Calculated properties

## orthorhombic Ni3Sb
GGA-PBE results
density: 9.52 g cm⁻³
energy above the lowest-energy combination of other phases: 7 meV per atom
atomization energy per atom: 4.37 eV per atom
N(EF): 0.78 per eV per atom

## FeOF (P-6m2)
r2SCAN+U results
density: 4.08 g cm⁻³
observed: FeOF (rutile, P42/mnm): density 4.55 g/cm³ (single crystal, X-ray density, X-ray cell)

## LuYb4NaO6 (C2/m, no. 12)
r²SCAN results
density: 10.20 g cm⁻³
energy above the lowest-energy combination of other phases: 47 meV per atom
atomization energy per atom: 5.66 eV per atom
N(EF): 0.28 per eV per atom

## AuBaLi8 (P-3m1, no. 164)
r2SCAN+rVV10 results
density: 2.75 g cm⁻³
atomization energy per atom: 1.98 eV per atom
N(EF): 0.396 per eV per atom

## CrF3 (R-3c, no. 167)
r2SCAN+U results
density: 3.90 g cm⁻³
observed: density 3.8 g/cm³ (rhombohedral)

## Rh2Te (Fm-3m, no. 225)
r²SCAN results
density: 10.21 g cm⁻³
atomization energy per atom: 4.60 eV per atom
N(EF): 0.808 per eV per atom

## RbTlMg3Te4 (P2)
r2SCAN+rVV10 results
density: 4.70 g cm⁻³
energy above the lowest-energy combination of other phases: 41 meV per atom
atomization energy per atom: 3.02 eV per atom

## BaTeO3 (R3m, no. 160)
r²SCAN results
density: 5.98 g cm⁻³
energy above the lowest-energy combination of other phases: 110 meV per atom
atomization energy per atom: 4.55 eV per atom